formula, space group, theory, unit cell volume [Å³], number of atoms in the cell
Sc3Pd, Immm, HSE12s, 172.8, 8
SnSi4GeC4, Cm, DFT-PBEsol, 259.8, 20